PET-OMat-S (machine-learned potential) run on AgAu4Pd in P-6m2 finished: cell volume (6 atoms) = 106.5 Å³
HSE run on Al2SiS in I-42d, no. 122 finished: cell volume V = 345.2 Å³, number of atoms in the cell = 16
HSE12s run on tetragonal silicon disulfide finished: unit cell volume = 267.1 Å³, number of formula units Z = 4
r2SCAN+D3(BJ)-ATM run on inverse spinel magnesium gallate in Imma, no. 74 finished: volume of the conventional unit cell (Z = 4) = 281.0 Å³